* Ba₅OSb₂Te [P4/mmm]: LAK volume of the conventional unit cell (9 atoms) 361.9 Å³
* CaLu₂Se₄ [R-3m]: HSE06+D3 volume of the unit cell (hexagonal axes, Z = 3) 533.4 Å³
* N₁₂Na₂Zn [I-42m]: r2SCAN unit cell volume 427.8 Å³, number of atoms in the cell 30
* AsCoSc₄ [Pnma]: r2SCAN conventional cell volume (Z = 4) 465.8 Å³, volume per atom 19.41 Å³
* CrF₆Fe [P312]: r2SCAN+U cell volume (8 atoms) 90.56 Å³
* N₂SrZr [R-3m]: r2SCAN+rVV10 unit cell volume (hexagonal axes, 12 atoms) 173.6 Å³
* Ba₃N₄Sn₃ [P1]: r2SCAN unit cell volume (Z = 4) 1019 Å³
* LaCo5Ga [P63/mmc]: PBE unit cell volume 401.8 Å³, number of formula units Z 4, volume per atom 14.35 Å³
* Ga₃InS₂Se₂ [P3m1]: MACE-MPA-0+D3(BJ) (machine-learned potential) volume of the conventional unit cell (8 atoms) 197.5 Å³
* Pt2PdAu [Pmm2]: MACE-MPA-0 (machine-learned potential) unit-cell volume (4 atoms) 64.97 Å³
* CuNi₆S₈ [R-3]: r2SCAN volume of the conventional unit cell (hexagonal axes, Z = 3) 711.0 Å³
* C₁₃H₁₂N₂O₂ [P-1]: PET-OMat-S+D3(BJ) (machine-learned potential) cell volume V 552.3 Å³, number of atoms in the cell 58, volume per atom 9.522 Å³